First-principles data

Within r2SCAN meta-GGA, LaSc4Au5 (P4/mmm) is found to have an average QTAIM charge of La of 1.30 e, an average QTAIM charge of Sc of 1.66 e and an average QTAIM charge of Au of -1.59 e.
K6BaI8 (Fm-3m) was studied in r²SCAN+rVV10, where its average QTAIM charge of K equals 0.83 e, its average QTAIM charge of Ba equals 1.49 e and its average QTAIM charge of I equals -0.81 e.
Within r²SCAN+rVV10, Tl3Bi3USe8 (R-3m) is found to have an average QTAIM charge of Tl of 0.57 e, an average QTAIM charge of Bi of 1.16 e, an average QTAIM charge of U of 1.97 e and an average QTAIM charge of Se of -0.89 e.
elemental bismuth (Bi) (I4/mmm) was studied in r²SCAN+rVV10, where its average QTAIM charge of Bi equals 0.00 e.